Calculated properties

Task: estimate the PET-MAD-S 1.6 (machine-learned potential) result for InZnY [P6<sub>3</sub>/mmc].
Answer: unit cell volume 135.0 Å³ and number of atoms in the cell 6

Q: What does PBE give for PtHfSi [F-43m]?
A: The unit cell volume (Z = 4) is 227.8 Å³.

Task: estimate the PET-OMat-S (machine-learned potential) result for rock-salt YS.
Answer: unit cell volume (8 atoms) 168.8 Å³

Task: estimate the r2SCAN result for WIrBiO<sub>6</sub> [P312].
Answer: unit cell volume 118.4 Å³ and number of atoms in the cell 9

Task: estimate the r2SCAN result for Fe<sub>3</sub>Ti<sub>5</sub> [P4/mmm].
Answer: unit cell volume 109.6 Å³ and number of atoms in the cell 8

Q: What does r2SCAN give for AlV<sub>2</sub>Ti<sub>3</sub> [Cmmm]?
A: The unit cell volume (12 atoms) is 185.5 Å³.

Task: estimate the PBEsol result for Ca2Re8BeB7 [P1].
Answer: unit cell volume (18 atoms) 229.7 Å³

Q: What does r2SCAN give for LuTc2 [P63/mmc]?
A: The unit cell volume is 211.4 Å³, the number of atoms in the cell is 12 and the volume per atom is 17.62 Å³.

Q: What does r2SCAN give for ZnHg<sub>2</sub>Sn<sub>2</sub>Se<sub>5</sub> [I-4m2]?
A: The unit cell volume (Z = 2) is 623.2 Å³.

Task: estimate the PBEsol result for Pt<sub>5</sub>FeCr<sub>6</sub> [Immm] (remark: doubtful).
Answer: unit cell volume (Z = 2) 305.3 Å³

Task: estimate the vdW-DF-cx result for SmO<sub>2</sub>H [P2<sub>1</sub>/m].
Answer: unit cell volume (Z = 2) 94.64 Å³ and volume per atom 11.83 Å³

Task: estimate the PBEsol result for ordered Mg<sub>0.25</sub>Zn<sub>0.75</sub>S<sub>0.25</sub>Te<sub>0.75</sub> [Amm2].
Answer: unit cell volume (16 atoms) 429.9 Å³